Simulation summary

Within r2SCAN+SOC, KNbO7Si2 (P4bm, no. 100) is found to have a r2SCAN-calculated gap including spin-orbit effects of 4.13 eV.